{"compound": "gamma-cuprous bromide", "method": "a model fitted to full electron-phonon transport (PBEsol, on bands fitted to HSE06's)", "peak directionally averaged thermoelectric power factor for electrons, predicted by a model fit to full matrix elements [μW/(cm K²)]": 4.9}
{"compound": "SrCa4O5", "space_group": "I4/m", "system": "carriers: electrons", "method": "a model fitted to full electron-phonon transport (PBEsol, on bands fitted to HSE06's)", "peak directionally averaged thermoelectric power factor for electrons, predicted by a model fit to full matrix elements [μW/(cm K²)]": 8.7}